First-principles data

crystal, space group, case, theory, remark, result
ScV2Ga4, I4/mmm, -, DFT-r2SCAN, -, elastic tensor component C11 213 GPa; elastic tensor component C12 96.2 GPa; elastic tensor component C13 43.1 GPa; elastic tensor component C33 204 GPa; elastic tensor component C44 77.6 GPa; elastic tensor component C66 122 GPa
hexagonal Zr5GeSb3, "P6_3/mcm, no. 193", -, DFT-r2SCAN, -, electronic density of states at the Fermi level N(E_F) 0.49 per eV per atom
orthorhombic Y3MgAgAu2Al2, "Amm2, no. 38", -, DFT-r2SCAN, -, bulk modulus K 87 GPa
CsBa2Ta3O10, P4/mmm, interstitial O, DFT-HSE06, -, (2+/+) defect level above the top of the valence band 0.65 eV; (2+/+) defect level below the bottom of the conduction band 2.73 eV; (+/0) defect level above the top of the valence band 1.51 eV; (+/0) defect level below the bottom of the conduction band 1.87 eV; (0/2-) defect level above the top of the valence band 3.07 eV; (0/2-) defect level below the bottom of the conduction band 0.31 eV
rhombohedral Ca4MgSe5, "R-3m, no. 166", p-type conduction, HSE06+SOC, -, peak relaxation-time-normalized power factor at 300 K 4.7 ×10¹⁰ W/(m K² s); peak relaxation-time-normalized power factor at 600 K 10 ×10¹⁰ W/(m K² s); peak relaxation-time-normalized power factor at 900 K 17 ×10¹⁰ W/(m K² s)
hexagonal BaPd3Cu2, "P6/mmm, no. 191", "(0001) slab, top layer half a layer of BaCu2, then 3 Pd", DFT-r2SCAN, -, directionally averaged tensile surface stress 1.2 N/m
triclinic C13H13ClN2OS, "P-1, no. 2", -, r2SCAN+rVV10, -, V_zz(O) -17.5 ×10²¹ V/m²; oxygen electric field gradient (EFG) asymmetry parameter 0.02; magnitude of the O quadrupole coupling constant 10.9 MHz; highest NQR transition frequency for O 3.26 MHz; V_zz(S) 20.8 ×10²¹ V/m²; sulfur electric field gradient (EFG) asymmetry parameter 0.59
orthorhombic Rb2ZrH6, "Ama2, no. 40", -, DFT-r2SCAN, -, energy above the ground-state hull 0.0 meV per atom; cohesive energy 2.74 eV per atom; theoretical density 3.39 g/cc
monoclinic Sr2PtRuO6, "C2/m, no. 12", for T = 600 K, DFT-r2SCAN, -, κ_L along a 2.0 W/m·K; phonon thermal conductivity along b 2.8 W/m·K; phonon thermal conductivity parallel to c 3.5 W/m·K
wurtzite AlSb, -, p-type conduction, r2SCAN+SOC, "The undoped crystal's own electrons and holes change the coefficient by 10 μV/K or more up to 10¹⁸ per cm³ at 900 K, and the second set's often at heavier doping and lower temperature too. Those values hang on the gap, and on giving electrons and holes the same relaxation time. r2SCAN usually makes a gap too narrow. HSE06 gives these bands a gap of 1.42 eV", "S (900 K, doping 1e+18 cm⁻³) 560 μV K⁻¹; S (900 K, doping 1e+19 cm⁻³) 376 μV K⁻¹; S (900 K, doping 1e+20 cm⁻³) 199 μV K⁻¹; S (900 K, doping 1e+21 cm⁻³) 72 μV K⁻¹"
monoclinic SrB2O4, "P2_1/c, no. 14", -, DFT-r2SCAN, -, bulk modulus K 117 GPa
cubic NiRhCuGe, "F-43m, no. 216", -, DFT-r2SCAN, -, σ_abs/V for a small spherical nanoparticle in water at λ = 400–700 nm 20 μm²/μm³; σ_abs/V for a small spherical nanoparticle in water at λ = 700–1350 nm 6.5 μm²/μm³
La6SiBi2Te3, C2/m, -, r2SCAN+rVV10, -, barycentre of the filled part of the Te 5p band referenced to the Fermi energy -3.69 eV
tetragonal Ti3RhCo2, "P4/mmm, no. 123", -, DFT-PBEsol, -, frequency of the lowest Γ-point optical mode (negative values denote imaginary frequencies) 85.19 cm-1
monoclinic C6H5Cl2NaO4S, "P2_1/c, no. 14", -, r2SCAN+rVV10, -, energy above the ground-state hull 225 meV per atom; cohesive energy 4.66 eV per atom; theoretical density 1.89 g/cc
orthorhombic Sc4As3Se, "Cmmm, no. 65", "(110) slab, top layer half a layer of AsSe, then 2 Sc", DFT-r2SCAN, -, directionally averaged tensile surface stress -0.4 N/m
rhombohedral ordered Hg0.2Cd0.8S, "R3m, no. 160", n-type carriers, r2SCAN+SOC, -, "S (900 K, doping 1e+18 cm⁻³) -381 μV K⁻¹; S (900 K, doping 1e+19 cm⁻³) -198 μV K⁻¹; S (900 K, doping 1e+20 cm⁻³) -66 μV K⁻¹"
tetragonal La2Pt4InSi3, "P-4m2, no. 115", -, DFT-r2SCAN, -, interband contribution to ε_2 at 3 eV 8.0; interband contribution to ε_2 at 5 eV 8.1
tetragonal NaMgSb, "P4/nmm, no. 129", -, r2SCAN+rVV10, -, magnitude of the Mg quadrupole coupling constant 0.395 MHz; highest NQR transition frequency for Mg 0.118 MHz; V_zz(Sb) 1.21 ×10²¹ V/m²; antimony electric field gradient (EFG) asymmetry parameter 0.00; magnitude of the Sb quadrupole coupling constant 15.8 MHz; highest NQR transition frequency for Sb 4.75 MHz
monoclinic Ca4Ni3C5, "C2/m, no. 12", dilute O at the C position (O_C), DFT-r2SCAN, with a chemical potential of -0.49 eV for the replaced atom, solution energy referenced to the solute's elemental chemical potential -2.97 eV
amorphous Hf52Si26La22 oxide, -, -, r2SCAN+rVV10, a learned potential made the glass, mass per unit volume 6.95 g/cc
orthorhombic TiNbMo, "Fmm2, no. 42", -, DFT-r2SCAN, -, energy width ΔE of the hyperbolic window 0.00 eV; ⟨ε_2^inter⟩ (800–2500 nm) 57
orthorhombic Y2ScCu4Ge4, "Immm, no. 71", -, DFT-r2SCAN, -, ⟨ε_2^inter⟩ (800–2500 nm) 20
tetragonal Fe2NiB, "I-4, no. 82", -, DFT-r2SCAN, -, magnetic moment per atom 1.4 Bohr magnetons per atom